Computed values

Lu2TaNbO8 (P2) was studied in MACE-MPA-0+D3(BJ) (machine-learned potential), where its formation enthalpy equals -3.44 eV atom⁻¹.
Ba2Mg16In (R3m) was studied in r2SCAN meta-GGA, where its formation enthalpy equals -0.10 eV atom⁻¹.
Within r2SCAN meta-GGA, lanthanum aluminum gallium oxide (La2AlGaO6) (P21/c, no. 14) is found to have a formation enthalpy of -3.29 eV atom⁻¹.
Within r²SCAN+U, MgNiMoO(PO4)2 (Pnma) is found to have a formation enthalpy of -2.33 eV atom⁻¹.
Sr2Ni2Au (Immm) was studied in r2SCAN meta-GGA, where its formation enthalpy equals -0.22 eV atom⁻¹.
intermetallic ScZr2Ti2 (P4/mbm, no. 127) was studied in r2SCAN meta-GGA, where its formation enthalpy equals 0.08 eV atom⁻¹.
ZrTeSeS (P21/m) was studied in r²SCAN+rVV10, where its formation enthalpy equals -1.21 eV atom⁻¹.
Sc2SnSiSe6 (C2/c) was studied in r²SCAN+rVV10, where its formation enthalpy equals -1.21 eV atom⁻¹.
Within WC, Cd4OSe3 (Pmn21, no. 31) (remark: doubtful: it includes the strain energy of another functional's geometry) is found to have a formation enthalpy of -0.67 eV atom⁻¹.
Within MACE-MPA-0 (machine-learned potential), intermetallic Ir2CoNiAl4 (P4/mmm, no. 123) is found to have a formation enthalpy of -0.78 eV atom⁻¹.
scandium zirconium tantalum oxide (ScZr2TaO) (P4/mmm, no. 123) was studied in r2SCAN meta-GGA, where its formation enthalpy equals -1.17 eV atom⁻¹.
Within r²SCAN+U+rVV10, Tl6Fe3Cl14 (P1) is found to have a formation enthalpy of -1.14 eV atom⁻¹.
Cs3Na2Al3TiF18 (Cm, no. 8) was studied in r2SCAN meta-GGA, where its formation enthalpy equals -3.59 eV atom⁻¹.
Within r²SCAN+rVV10, C7H14Cl2N4O2Zn (P-1) is found to have a formation enthalpy of -0.35 eV atom⁻¹.
A random solid solution of Co2FeGa0.75Si0.25 (Fm-3m, no. 225) was studied in r2SCAN meta-GGA, where its formation enthalpy equals -0.31 eV atom⁻¹.
Within r2SCAN meta-GGA, vanadium tungsten carbide (VWC) (P3m1, no. 156) is found to have a formation enthalpy of -0.33 eV atom⁻¹.